DFT results

- orthorhombic ordered GeS0.5Se0.5 (Pmc21), free-standing 2D crystal, 1-layer slab: rev-vdW-DF2 cleavage energy 0.50 J/m2
- monoclinic WTaS4 (Cm), free-standing 2D crystal, 1-layer slab: PBE+D3(BJ) cleavage energy 0.60 J/m2
- BiSbSe2Te (R3m), sheet, 2 layers: revPBE+D3(BJ) cleavage energy 0.66 J/m2
- PbO (P4/nmm), sheet, 3 layers: DFT (LDA) cleavage energy 0.33 J/m2
- rhombohedral GaS (R-3m), free-standing 2D crystal, 3L: vdW-DF-C09 cleavage energy 0.40 J/m2
- monoclinic NbNaCl6 (P21/c), free-standing 2D crystal, 2L: PBE+D3(BJ) cleavage energy 0.22 J/m2
- orthorhombic SnO (Pbcm), free-standing 2D crystal, 2L: vdW-DF-cx cleavage energy 0.49 J/m2
- rhombohedral SnZnS2 (R3m), free-standing 2D crystal, 2L: rev-vdW-DF2 cleavage energy 0.29 J/m2